Formula  Space group  Method  Remark  Result
ScRhSi2  Pnma  HSE06 + spin-orbit coupling  -  thermopower S (undoped, a direction, 300 K) -9 μV K⁻¹; thermopower S (undoped, a direction, 600 K) -11 μV K⁻¹; thermopower S (undoped, a direction, 900 K) -8 μV K⁻¹; intrinsic Seebeck coefficient along the b axis at 300 K 4 μV K⁻¹; intrinsic Seebeck coefficient along the b axis at 600 K 9 μV K⁻¹; intrinsic Seebeck coefficient along the b axis at 900 K 12 μV K⁻¹
C$_{13}$H$_{8}$ClF$_{2}$NO  No. 2  r2SCAN+rVV10  -  electron effective mass m$_{e}$* along the c direction 1.4 m₀; effective electron mass at 17° to the b* axis 15 m₀; effective electron mass at 18° to the a direction 31 m₀
amorphous Hf77Si23 oxynitride with 25% N  -  r2SCAN with HSE06's shift  a learned potential made the glass  theoretical band gap energy by the Tauc method 4.189 eV; refractive index at 633 nm 2.149
BeCu$_{2}$SiTe$_{4}$  No. 121  HSE06 + spin-orbit coupling  -  300 K conductivity-to-relaxation-time ratio (undoped) 4.5e-06 ×10¹⁸ per Ω m s; 600 K conductivity-to-relaxation-time ratio (undoped) 0.0065 ×10¹⁸ per Ω m s; 900 K conductivity-to-relaxation-time ratio (undoped) 0.10 ×10¹⁸ per Ω m s